First-principles data

Formula & Symmetry & Functional & Result \\
\hline
wolframite-type ScNbO$_{4}$ & - & PBEsol & conventional cell volume 138.1 Å³; number of atoms in the cell 12; volume per atom 11.51 Å³ \\
SrS$_{5}$O$_{16}$ & #1 & r²SCAN+rVV10 & conventional cell volume 314.8 Å³; number of atoms in the cell 22 \\
SC16 GaAs & #205 & r²SCAN+rVV10 & conventional cell volume (16 atoms) 333.0 Å³ \\
tolovkite (IrSbS) & P213 & HSE06 & conventional cell volume (12 atoms) 219.8 Å³ \\
Zn$_{2}$Al & #164 & PBEsol & conventional cell volume (3 atoms) 44.55 Å³; volume per atom 14.85 Å³ \\
Y6P3TeS2 & C2/m & r²SCAN & conventional cell volume (Z = 2) 562.2 Å³ \\
CsAsO$_{2}$ & #82 & r²SCAN & conventional cell volume (Z = 8) 765.8 Å³ \\
NaBi$_{7}$Cu$_{7}$RuO$_{8}$Se$_{8}$ & #6 & HSEsol & conventional cell volume 548.8 Å³; number of atoms in the cell 32; volume per atom 17.15 Å³ \\
V2TiWS8 & Pmm2 & rVV10 & conventional cell volume 221.8 Å³; number of formula units Z 1 \\
Sc$_{2}$V$_{2}$SiGe & #107 & r²SCAN & conventional cell volume 202.0 Å³; number of formula units Z 2; volume per atom 16.83 Å³ \\
In$_{2}$GaAlPAs$_{3}$ & #42 & PET-OMat-S (machine-learned potential) & conventional cell volume 1643 Å³; number of formula units Z 8 \\
CsVSiO4 & P63 & PBE+U & conventional cell volume 255.6 Å³; number of formula units Z 2 \\